hexagonal La$_2$O$_3$, Mg$_{i}$ migration, q = +2 | CCSD(T) embedded in RPA+ (remark: The lowest form's or the saddle's largest moves, in the smaller cell and then in HSE06, add up to over 0.8 Å, so HSE06's value is less sure; this method missed its lab check) | E$_m$ in the (0 0 1) plane: 0.77 eV
α-quartz GeO$_2$, Al$_{i}$ migration, q = +3 | hybrid DFT (HSE06) (remark: this method missed its lab check) | migration energy barrier in the [0 0 1] direction: 0.41 eV
orthorhombic CoRu intermetallic [Pmma, #51], Co vacancy diffusion, path: the easiest | r²SCAN on a learned potential's paths | E$_{mig}$: 1.78 eV
ordered ferroelectric Hf$_{0.5}$Zr$_{0.5}$O$_2$, Zn$_{i}$ migration, q = 0 | DFT (r2SCAN) (remark: this method missed its lab check) | migration energy barrier in the [1 0 0] direction: 1.67 eV
wurtzite GaN, diffusion of Ga-site Si via Ga vacancies, q = -2 | DFT (r2SCAN) | E$_m$ in the (0 0 1) plane: 3.48 eV | energy at the top of the highest solute-atom jump: 3.48 eV | E$_m$ (3D, upper bound): 3.96 eV
pyrochlore Zr$_2$La$_2$O$_7$, O$_{i}$ migration, ion charge: -2, path: the easiest | r²SCAN on a learned potential's paths | E$_{mig}$: 2.66 eV
zinc blende BN, In$_{i}$ migration, q = +3 | hybrid DFT (HSE06) (remark: In r2SCAN a form with the displaced host atom further from the guest, or the host further rearranged, lies up to 0.3 eV below the lowest compact form) | E$_m$ (3D): 4.91 eV
polar orthorhombic HfO$_2$, O vacancy diffusion, q = +2 | CCSD(T) embedded in RPA+ (remark: not checked against measurements) | migration energy for a single jump over the third-shortest distance (2.65 Å): 0.78 eV
monoclinic ZrO$_2$, Sb$_{i}$ migration, q = +5 | hybrid DFT (HSE06) (remark: r2SCAN's barrier changed by -0.31 eV from the smaller supercell to the larger, so it may not be converged in the cell's size; r2SCAN's value in the smaller cell, where this and the later corrections are taken, differs from the larger cell's by 0.32 eV; In earlier runs, with structures that HSE06 relaxed itself, its barrier was 2.37 eV, so r2SCAN's may not suit this or the later methods; this method missed its lab check) | migration energy barrier in the [1 0 1] direction: 2.17 eV
zinc blende ZnS, Si$_{i}$ migration, q = +4 | DFT (r2SCAN) (remark: In r2SCAN a form with the displaced host atom further from the guest, or the host further rearranged, lies up to 0.5 eV below the lowest compact form) | E$_m$ (3D): 2.24 eV
rhombohedral magnesium iron palladium oxide MgFe$_2$PdO$_6$ [R3, #146], Mg$_{i}$ migration, ion charge: 2, path: the easiest | HSE06 on a learned potential's paths | E$_{mig}$: 2.23 eV